DFT results

RbBa4Zr4N8F in I4/mmm by DFT-r2SCAN → magnetic moment per atom 0.00 Bohr magnetons per atom